Computed values

| crystal | symmetry | case | method | remark | result |
|---|---|---|---|---|---|
| HoFeO3 | Pnma | (100) surface, ending in 2 O over Ho | r2SCAN+U | 4f moments left out | moment within spheres of topmost atoms (Fe) 3.77 μB |
| Fe3Pa(BO3)4 | P1, #1 | - | r2SCAN+U | - | nearest neighbours (B–O) 1.35 Å; nearest neighbours (Fe–O) 1.98 Å; nearest neighbours (Pa–O) 2.17 Å |
| Cs3Bi2Br9 | P-3m1 | electrons | r2SCAN + SOC | - | Seebeck coefficient at 900 K (doping 1e+18 per cm³) -616 μV/K; Seebeck coefficient at 900 K (doping 1e+19 per cm³) -418 μV/K; Seebeck coefficient at 900 K (doping 1e+20 per cm³) -226 μV/K; Seebeck coefficient at 900 K (doping 1e+21 per cm³) -52 μV/K |
| K3HoSi3O9 | Pmn21 | - | r2SCAN shifted to the HSE06 gap | - | refractive index at long wavelengths 1.56; electronic permittivity 2.43; refractive index at 589 nm 1.57; birefringence at long wavelengths 0.012; birefringence at 589 nm 0.013; Abbe number 64 |